Holes in PtAu2F6 in P21/c was studied in HSE06 + spin-orbit coupling, where its Seebeck coefficient at 900 K and a carrier concentration of 1e+18 cm⁻³ equals 792 uV/K, its Seebeck coefficient at 900 K and a carrier concentration of 1e+19 cm⁻³ equals 599 uV/K, its Seebeck coefficient at 900 K and a carrier concentration of 1e+20 cm⁻³ equals 401 uV/K and its Seebeck coefficient at 900 K and a carrier concentration of 1e+21 cm⁻³ equals 202 uV/K.

Hole carriers in bismuth scandium selenide (BiScSe3) in No. 160 was studied in r²SCAN + spin-orbit coupling (remark: The undoped crystal's own electrons and holes change the coefficient by 10 μV/K or more up to 10¹⁸ per cm³ at 600 K and up to 10¹⁹ at 900 K, and the second set's often at heavier doping and lower temperature too. Those values hang on the gap, and on giving electrons and holes the same relaxation time. r2SCAN usually makes a gap too narrow. HSE06 gives these bands a gap of 0.65 eV), where its Seebeck coefficient at 900 K and a carrier concentration of 1e+18 cm⁻³ equals 156 uV/K, its Seebeck coefficient at 900 K and a carrier concentration of 1e+19 cm⁻³ equals 351 uV/K, its Seebeck coefficient at 900 K and a carrier concentration of 1e+20 cm⁻³ equals 205 uV/K and its Seebeck coefficient at 900 K and a carrier concentration of 1e+21 cm⁻³ equals 70 uV/K.

Hole carriers in zinc aluminum sulfide (Zn3Al2S6) in No. 146 was studied in HSE06 + spin-orbit coupling, where its Seebeck coefficient at 900 K and a carrier concentration of 1e+18 cm⁻³ equals 731 uV/K, its Seebeck coefficient at 900 K and a carrier concentration of 1e+19 cm⁻³ equals 533 uV/K, its Seebeck coefficient at 900 K and a carrier concentration of 1e+20 cm⁻³ equals 336 uV/K and its Seebeck coefficient at 900 K and a carrier concentration of 1e+21 cm⁻³ equals 148 uV/K.

Holes in ramsdellite TiO2 in Pnma was studied in HSE06 + spin-orbit coupling, where its Seebeck coefficient at 900 K and a carrier concentration of 1e+18 cm⁻³ equals 782 uV/K, its Seebeck coefficient at 900 K and a carrier concentration of 1e+19 cm⁻³ equals 584 uV/K, its Seebeck coefficient at 900 K and a carrier concentration of 1e+20 cm⁻³ equals 387 uV/K and its Seebeck coefficient at 900 K and a carrier concentration of 1e+21 cm⁻³ equals 201 uV/K.

Hole carriers in CdI2-type HfS2 was studied in HSE06 + spin-orbit coupling, where its Seebeck coefficient at 900 K and a carrier concentration of 1e+18 cm⁻³ equals 702 uV/K, its Seebeck coefficient at 900 K and a carrier concentration of 1e+19 cm⁻³ equals 504 uV/K, its Seebeck coefficient at 900 K and a carrier concentration of 1e+20 cm⁻³ equals 308 uV/K and its Seebeck coefficient at 900 K and a carrier concentration of 1e+21 cm⁻³ equals 133 uV/K.

Within HSE06 + spin-orbit coupling, holes in Sr2ZnMoO6 in Fm-3m is found to have a Seebeck coefficient at 900 K and a carrier concentration of 1e+18 cm⁻³ of 851 uV/K, a Seebeck coefficient at 900 K and a carrier concentration of 1e+19 cm⁻³ of 652 uV/K, a Seebeck coefficient at 900 K and a carrier concentration of 1e+20 cm⁻³ of 454 uV/K and a Seebeck coefficient at 900 K and a carrier concentration of 1e+21 cm⁻³ of 258 uV/K.

Within r²SCAN + spin-orbit coupling, hole carriers in calcium magnesium fluoride (Ca4MgF10) in No. 87 is found to have a Seebeck coefficient at 900 K and a carrier concentration of 1e+18 cm⁻³ of 875 uV/K, a Seebeck coefficient at 900 K and a carrier concentration of 1e+19 cm⁻³ of 677 uV/K, a Seebeck coefficient at 900 K and a carrier concentration of 1e+20 cm⁻³ of 479 uV/K and a Seebeck coefficient at 900 K and a carrier concentration of 1e+21 cm⁻³ of 283 uV/K.

Hole carriers in RbAu(SeO4)2 in No. 12 was studied in r²SCAN + spin-orbit coupling (remark: The holes are so heavy that they may hop rather than move in bands, which the calculation assumes), where its Seebeck coefficient at 900 K and a carrier concentration of 1e+18 cm⁻³ equals 801 uV/K, its Seebeck coefficient at 900 K and a carrier concentration of 1e+19 cm⁻³ equals 603 uV/K, its Seebeck coefficient at 900 K and a carrier concentration of 1e+20 cm⁻³ equals 404 uV/K and its Seebeck coefficient at 900 K and a carrier concentration of 1e+21 cm⁻³ equals 199 uV/K.

Within r²SCAN + spin-orbit coupling, electrons in V2Mo2O11 in R-3m (remark: The undoped crystal's own electrons and holes change the coefficient by 10 μV/K or more up to 10¹⁹ per cm³ at 900 K, and the second set's often at heavier doping and lower temperature too. Those values hang on the gap, and on giving electrons and holes the same relaxation time. r2SCAN usually makes a gap too narrow. HSE06 gives these bands a gap of 1.74 eV) is found to have a Seebeck coefficient at 900 K and a carrier concentration of 1e+18 cm⁻³ of -442 uV/K, a Seebeck coefficient at 900 K and a carrier concentration of 1e+19 cm⁻³ of -532 uV/K, a Seebeck coefficient at 900 K and a carrier concentration of 1e+20 cm⁻³ of -360 uV/K and a Seebeck coefficient at 900 K and a carrier concentration of 1e+21 cm⁻³ of -187 uV/K.

Within r²SCAN + spin-orbit coupling, hole carriers in Hg2SnSiAs4 in No. 82 (remark: The undoped crystal's own electrons and holes change the coefficient by 10 μV/K or more up to 10¹⁹ per cm³ at 300 K, up to 10²⁰ at 600 K and up to 10²⁰ at 900 K, and the second set's often at heavier doping and lower temperature too. Those values, of which some even have their sign reversed, hang on the gap, and on giving electrons and holes the same relaxation time. r2SCAN usually makes a gap too narrow) is found to have a Seebeck coefficient at 900 K and a carrier concentration of 1e+18 cm⁻³ of -32 uV/K, a Seebeck coefficient at 900 K and a carrier concentration of 1e+19 cm⁻³ of 21 uV/K, a Seebeck coefficient at 900 K and a carrier concentration of 1e+20 cm⁻³ of 214 uV/K and a Seebeck coefficient at 900 K and a carrier concentration of 1e+21 cm⁻³ of 114 uV/K.

Holes in Ag2In2TeS3 in C2 was studied in r²SCAN + spin-orbit coupling (remark: The undoped crystal's own electrons and holes change the coefficient by 10 μV/K or more up to 10¹⁹ per cm³ at 900 K, and the second set's often at heavier doping and lower temperature too. Those values hang on the gap, and on giving electrons and holes the same relaxation time. r2SCAN usually makes a gap too narrow. HSE06 gives these bands a gap of 1.29 eV), where its Seebeck coefficient at 900 K and a carrier concentration of 1e+18 cm⁻³ equals 17 uV/K, its Seebeck coefficient at 900 K and a carrier concentration of 1e+19 cm⁻³ equals 512 uV/K, its Seebeck coefficient at 900 K and a carrier concentration of 1e+20 cm⁻³ equals 339 uV/K and its Seebeck coefficient at 900 K and a carrier concentration of 1e+21 cm⁻³ equals 170 uV/K.

Within HSE06 + spin-orbit coupling, negative charge carriers (e⁻) in barium strontium germanide (BaSrGe) in No. 62 is found to have a Seebeck coefficient at 900 K and a carrier concentration of 1e+18 cm⁻³ of -115 uV/K, a Seebeck coefficient at 900 K and a carrier concentration of 1e+19 cm⁻³ of -226 uV/K and a Seebeck coefficient at 900 K and a carrier concentration of 1e+20 cm⁻³ of -132 uV/K.

Within HSE06 + spin-orbit coupling, negative charge carriers (e⁻) in SiTe in No. 8 is found to have a Seebeck coefficient at 900 K and a carrier concentration of 1e+18 cm⁻³ of -489 uV/K, a Seebeck coefficient at 900 K and a carrier concentration of 1e+19 cm⁻³ of -470 uV/K, a Seebeck coefficient at 900 K and a carrier concentration of 1e+20 cm⁻³ of -280 uV/K and a Seebeck coefficient at 900 K and a carrier concentration of 1e+21 cm⁻³ of -110 uV/K.

Within r²SCAN + spin-orbit coupling, negative charge carriers (e⁻) in barium calcium titanium oxide (Ba3CaTi2O8) in No. 164 is found to have a Seebeck coefficient at 900 K and a carrier concentration of 1e+18 cm⁻³ of -796 uV/K, a Seebeck coefficient at 900 K and a carrier concentration of 1e+19 cm⁻³ of -598 uV/K, a Seebeck coefficient at 900 K and a carrier concentration of 1e+20 cm⁻³ of -400 uV/K and a Seebeck coefficient at 900 K and a carrier concentration of 1e+21 cm⁻³ of -206 uV/K.

Within r²SCAN + spin-orbit coupling, negative charge carriers (e⁻) in PdSb2S4 in No. 14 (remark: The undoped crystal's own electrons and holes change the coefficient by 10 μV/K or more up to 10¹⁹ per cm³ at 900 K, and the second set's often at heavier doping and lower temperature too. Those values hang on the gap, and on giving electrons and holes the same relaxation time. r2SCAN usually makes a gap too narrow. HSE06 gives these bands a gap of 1.40 eV) is found to have a Seebeck coefficient at 900 K and a carrier concentration of 1e+18 cm⁻³ of -120 uV/K, a Seebeck coefficient at 900 K and a carrier concentration of 1e+19 cm⁻³ of -520 uV/K, a Seebeck coefficient at 900 K and a carrier concentration of 1e+20 cm⁻³ of -358 uV/K and a Seebeck coefficient at 900 K and a carrier concentration of 1e+21 cm⁻³ of -169 uV/K.

Negative charge carriers (e⁻) in VFeRuAl intermetallic in No. 216 was studied in HSE06 + spin-orbit coupling, where its Seebeck coefficient at 900 K and a carrier concentration of 1e+18 cm⁻³ equals -286 uV/K, its Seebeck coefficient at 900 K and a carrier concentration of 1e+19 cm⁻³ equals -405 uV/K, its Seebeck coefficient at 900 K and a carrier concentration of 1e+20 cm⁻³ equals -229 uV/K and its Seebeck coefficient at 900 K and a carrier concentration of 1e+21 cm⁻³ equals -86 uV/K.